DFT results

| Formula | Symmetry | Functional | Reflectance (450 nm) [%] | Reflectance (550 nm) [%] | Reflectance (633 nm) [%] | Reflectance (650 nm) [%] |
|---|---|---|---|---|---|---|
| Zn$_5$PdY$_2$ | Cmcm | r2SCAN | 50 | 69 | 75 | 75 |